Simulation summary

Formula	Space group	Case	Theory	Result
MgMo2Si2	P4/mbm	-	r²SCAN	electronic DOS at the Fermi energy 0.14 per eV per atom
Mn3MoV2	P4/mmm	-	r²SCAN	V-site Vzz -0.17 ×10²¹ V/m²; quadrupole asymmetry parameter for vanadium 0.00; absolute value of the nuclear quadrupole coupling constant of vanadium 0.208 MHz; highest zero-field quadrupole resonance frequency of the V nuclei 0.045 MHz; Mo-site Vzz 1.11 ×10²¹ V/m²; quadrupole asymmetry parameter for molybdenum 0.00
Ba2HfO6Pd	Fm-3m	-	PET-OMat-S+D3(BJ) (machine-learned potential)	lowest zone-center optical phonon frequency (negative if imaginary) 117.8 1/cm; mean κ_lat (T = 300 K) 6.642 W/m-K; isotopically pure lattice thermal conductivity κ_pure at room temperature, averaged over x, y and z 6.682 W/m-K
MnZnZr2	P4/mmm	-	r²SCAN	Curie temperature 852 K; magnetic ordering temperature in the mean-field approximation 1030 K; Curie–Weiss temperature 1030 K
interface of Ga0.875Al0.125N with Ga0.6875Al0.3125N, (0001) orientation, at the in-plane lattice constant of AlN	-	-	HSE06 + spin-orbit coupling	conduction band offset (second layer relative to the first layer) 0.231 eV; calculated band gap Eg of the first layer 3.58 eV; calculated band gap Eg of the second layer 3.97 eV
O8P2SrTi	C2/m	(100) surface plane, O-terminated, with O beneath, from the bulk band edges	HSE	surface IP 10.58 eV
Tl3NbSe4	I-43m	-	r2SCAN+rVV10	mean Bader atomic volume of thallium 30.2 Å³; mean Bader atomic volume of niobium 15.6 Å³; mean Bader atomic volume of selenium 34.1 Å³
Ga2AlAsSe3	Cm	(001) surface, ending in half a plane of Ga over Se, from the bulk band edges	r2SCAN+rVV10	surface IP 5.27 eV
Li3O2Zr4	P-3m1	-	r²SCAN	density 4.35 g/cm³; energy relative to competing phases 114 meV per atom; E_coh 4.91 eV/atom; D(EF) 0.36 per eV per atom
Ag4GeTe3	Cc	-	r2SCAN+rVV10	bandgap pressure coefficient αP -50.0 meV/GPa; calculated band-gap deformation potential dE_g/d ln V 1.95 eV; calculated logarithmic volume derivative of the minimum direct bandgap 0.64 eV; B 39.1 GPa
AuHf3Sb2Zr3	P-62m	-	r²SCAN	average imaginary part of the interband relative permittivity (800–2500 nm) 29
CrO8P2Sn	P2_1/m	temperature: 300 K	r2SCAN+U	phonon thermal conductivity 4.5 W/m-K; lattice thermal conductivity κ_pure of isotopically pure material 4.5 W/m-K; lattice thermal conductivity at a crystallite size of 100 nm 3.0 W/m-K; phonon thermal diffusivity Dph 2.0 mm²/s; CV 2.21 MJ/(m³ K); anharmonic linewidth/frequency (heat-capacity-weighted, %) 1.9
Cl6CoPuRb	C2	-	HSE	highest Pu on-site moment magnitude within atom-centered spheres 4.71 Bohr magnetons; highest Co on-site moment magnitude within atom-centered spheres 2.69 Bohr magnetons
CrO8Rb3V2	P-3m1	-	HSE	highest Cr on-site moment magnitude within atom-centered spheres 2.44 Bohr magnetons
BaFe4O8Sr	Cmc2_1	-	r2SCAN+U	C11 108 GPa; C12 46.4 GPa; C13 38.4 GPa; C22 136 GPa; C23 71.4 GPa; C33 135 GPa
O6Pb2TaTl	C2/m	-	r2SCAN shifted to the HSE06 gap	index of refraction for b-polarized light (589 nm) 2.50; n (λ = 589 nm, E at 3° to c) 2.53; refractive index nearly perpendicular to (100) at a wavelength of 589 nm 2.58